Simulation summary

DFT-r2SCAN run on WNi4 [#87] finished: width of the hyperbolic energy window = 0.00 eV, C*ab = 3, lightness index L* = 83.2, colour coordinate a* = -2, CIELAB yellow-blue coordinate b* = -2, minimum plasma energy over polarizations = 2.95 eV